First-principles data

Compound; Space group; Functional; CIELAB lightness L*; Redness (a*); b* (CIELAB color); C*_ab
Ni2NdSb2; P4/nmm; r²SCAN; 77; -1; 5; 5
Zr5Si2As; I4/mcm; r²SCAN; 74; 1; 0.00; 1
AgPdZrHf; P4mm; r²SCAN; 76; 2; -3; 4
Y2RhPt; P4/mmm; r²SCAN; 76; 2; 16; 16
Pd4Ca2Sb3As; P-4m2; r²SCAN; 78; 3; 31; 32
BaAuAs2; Cmcm; r2SCAN+rVV10; 67; 1; 1; 2
AlCu2GeS4; I-42m; r²SCAN; 56; -7; 9; 11
Ga2Pd7Zr; I4/mmm; r²SCAN; 82; -1; 2; 3
TaNb3Se2; C2/m; r²SCAN; 77; 1; 2; 3
GaZr2P; P21/m; r²SCAN; 76; 0.00; 4; 4
ZnPdRhHf; I-4m2; r²SCAN; 75; 3; 1; 3
La2Ir3CuGa4; P-4m2; r²SCAN; 79; -3; 1; 4
In2MgBa3; P4/mmm; r²SCAN; 82; -2; 7; 7
Mo12Al3Si; Pmmm; r²SCAN; 81; -1; 2; 3
Ir5WMg2B2; P4/mbm; r²SCAN; 74; 2; -1; 2
Mo6W5Zr; Immm; r²SCAN; 79; 2; 0.00; 2